## amorphous O66.67Ti33.33, Rh-for-Ti substitution
HSE06 results
remark: this method failed its lab check; a learned potential made the glass
standard deviation over sites of the transition level above valence band (+1/0): 0.22 eV
standard deviation over sites of the transition level above valence band (0/-1): 0.18 eV
standard deviation over sites of the transition level above valence band (-1/-2): 0.37 eV
standard deviation over sites of the transition level above valence band (-2/-3): 0.40 eV
standard deviation over sites of the transition level above valence band (-1/-3): 0.27 eV

## amorphous Al42.86O42.86N14.29, interstitial H
HSE06 results
remark: this method failed its lab check in oxides; a learned potential made the glass
standard deviation over sites of the transition level above valence band (+1/-1): 0.46 eV

## amorphous Y2O3, interstitial Cu
HSE06 results
remark: this method failed its lab check; a learned potential made the glass
standard deviation over sites of the transition level above valence band (+3/+2): 0.30 eV
standard deviation over sites of the transition level above valence band (+2/+1): 0.30 eV
standard deviation over sites of the transition level above valence band (+1/0): 0.13 eV
standard deviation over sites of the transition level above valence band (0/-1): 0.28 eV
standard deviation over sites of the transition level above valence band (+1/-1): 0.19 eV

## amorphous LaAlO3, Y on La's site
HSE06 results
remark: this method failed its lab check; a learned potential made the glass; the carrier often lies away from the defect
standard deviation over sites of the transition level above valence band (+1/0): 0.34 eV
standard deviation over sites of the transition level above valence band (0/-1): 0.11 eV

## amorphous O45.45Hf18.18Si18.18N18.18, P-for-Si substitution
HSE06 results
remark: this method failed its lab check in oxides; a learned potential made the glass
standard deviation over sites of the transition level above valence band (+1/-1): 0.15 eV

## amorphous Al2SiO5, F on O's site
HSE06 results
remark: this method failed its lab check; a learned potential made the glass; HSE06 spreads holes too much in silica
standard deviation over sites of the transition level above valence band (0/-1): 0.96 eV
standard deviation over sites of the transition level above valence band (+1/-1): 0.45 eV

## amorphous O66.67Ge33.33, Hf-for-Ge substitution
HSE06 results
remark: this method failed its lab check; a learned potential made the glass
standard deviation over sites of the transition level above valence band (+1/0): 0.29 eV

## amorphous O71.43Nb28.57, Ta-for-Nb substitution
HSE06 results
remark: this method failed its lab check; a learned potential made the glass; the carrier often lies away from the defect
standard deviation over sites of the transition level above valence band (0/-1): 0.10 eV
standard deviation over sites of the transition level above valence band (-1/-2): 0.29 eV
standard deviation over sites of the transition level above valence band (0/-2): 0.17 eV